DFT results

DFT-r2SCAN gives MoMnNi14 in P4/mmm a formation enthalpy of -0.02 eV/atom.
DFT-r2SCAN gives ordered In0.5Sc0.5N in P-3m1 a formation enthalpy of -1.02 eV/atom.
DFT-r2SCAN predicts that ZrNb2N3 in R32 has a formation enthalpy of -1.48 eV/atom.
DFT-PBEsol gives Zn2Pb2SnS5 in R3m a formation enthalpy of -0.49 eV/atom.